DFT results

## trigonal HfSnSe₂Te₂ (P3m1)
optB88-vdW results
heat of formation: -0.68 eV/atom

## FeB2 (Pnma)
r²SCAN results
heat of formation: -0.14 eV/atom

## tetragonal Fe₃PtNi₃ (I4mm)
GGA-PBEsol results
remark: doubtful: it relaxed to a cell whose proportions differ from the given one's by over 8%
heat of formation: -0.01 eV/atom

## Sc2In4TeS7 (Pm)
r²SCAN+D3(BJ) results
heat of formation: -1.14 eV/atom

## triclinic CuInSeS (P1), ordered P1 structure with 58% unlike-atom pairs
r²SCAN results
heat of formation: -0.57 eV/atom

## tetragonal ZrGaSn₂ (I4/mmm)
MS1 results
remark: doubtful: it includes the strain energy of another functional's geometry
heat of formation: -0.32 eV/atom

## orthorhombic YIrAl₂ (Cmcm)
r²SCAN results
heat of formation: -0.94 eV/atom

## Gd2O2(CN2) (P-3m1)
r²SCAN results
heat of formation: -2.32 eV/atom

## ScRhZn2Cd2 (Imm2)
GGA-PBEsol results
heat of formation: -0.26 eV/atom

## monoclinic Rh₂I₅Br (Cm)
LDA results
heat of formation: -0.70 eV/atom

## trigonal CuSn₄ (P3₁21)
rev-vdW-DF2 results
remark: doubtful: it includes the strain energy of another functional's geometry
heat of formation: 0.02 eV/atom

## tetragonal Sr₂LaPd₂ (P4/mbm)
r²SCAN results
heat of formation: -0.52 eV/atom